DFT results

With r²SCAN+rVV10, we obtain for KRh2P2 (potassium rhodium phosphide) (space group I4/mmm) a magnetic moment per formula unit of 0.00 μB.